Task: estimate the PBEsol+U+V (U and V by linear response) result for LiVCl3 (P6322, no. 182) (element: V).
Answer: largest moment of an atom by PBEsol+U+V 2.48 μB

Q: What does PBEsol+U+V (U and V by linear response) give for RbFeAl2F9 (Cmmm, no. 65) (element: Fe)?
A: The largest moment of an atom by PBEsol+U+V is 3.28 μB.